Within r²SCAN+rVV10, monoclinic Cs6OS2 (P2_1/c) is found to have a nearest-neighbour Cs–O distance of 2.73 Å and a nearest-neighbour Cs–S distance of 3.40 Å.
Within r²SCAN+rVV10, monoclinic BaSe2 (Cm) is found to have a first-neighbor distance r(Se–Se) of 2.42 Å and a nearest-neighbour Ba–Se distance of 3.15 Å.
Within r²SCAN+rVV10, tetragonal Tl2CdGeSe4 (I-42m) is found to have a nearest-neighbour Ge–Se distance of 2.38 Å, a nearest-neighbour Cd–Se distance of 2.68 Å and a nearest-neighbour Tl–Se distance of 3.32 Å.
orthorhombic Y2ZrCu4Si4 (Immm) was studied in r2SCAN, where its nearest-neighbour Cu–Si distance equals 2.38 Å, its nearest-neighbour Zr–Si distance equals 2.83 Å and its nearest-neighbour Y–Cu distance equals 2.90 Å.
Within r2SCAN, hexagonal Tb5Si3C (P6_3/mcm) is found to have a nearest-neighbour Tb–C distance of 2.48 Å and a nearest-neighbour Tb–Si distance of 3.02 Å.
garnet-type Sr3Y2Ge3O12 was studied in r2SCAN, where its nearest-neighbour Ge–O distance equals 1.77 Å, its nearest-neighbour Y–O distance equals 2.25 Å and its nearest-neighbour Sr–O distance equals 2.56 Å.
Within r2SCAN, MgCd2NpO6 (P21/c) is found to have a nearest-neighbour Np–O distance of 2.05 Å, a nearest-neighbour Mg–O distance of 2.08 Å and a nearest-neighbour Cd–O distance of 2.25 Å.
Within r2SCAN, monoclinic Cu5Au6Ga (P2/m) is found to have a nearest-neighbour Cu–Au distance of 2.67 Å and a nearest-neighbour Au–Ga distance of 2.69 Å.
Within r2SCAN, hexagonal Nb3V2Ge3 (P6_3/mcm) is found to have a first-neighbor distance r(V–V) of 2.53 Å, a nearest-neighbour V–Ge distance of 2.61 Å and a nearest-neighbour Nb–Ge distance of 2.63 Å.
orthorhombic C10H6F3N (P2_12_12_1) was studied in r²SCAN+rVV10, where its nearest-neighbour C–H distance equals 1.08 Å, its nearest-neighbour C–N distance equals 1.32 Å, its nearest-neighbour C–F distance equals 1.34 Å and its first-neighbor distance r(C–C) equals 1.37 Å.
trigonal K3Na2TiF9 (P-3m1) was studied in r2SCAN, where its nearest-neighbour Ti–F distance equals 1.87 Å, its nearest-neighbour Na–F distance equals 2.15 Å and its nearest-neighbour K–F distance equals 2.57 Å.
Within r2SCAN, monoclinic Na2La(CO3)(PO4) (P2_1/m) is found to have a nearest-neighbour C–O distance of 1.25 Å, a nearest-neighbour P–O distance of 1.53 Å, a nearest-neighbour Na–O distance of 2.29 Å and a nearest-neighbour La–O distance of 2.40 Å.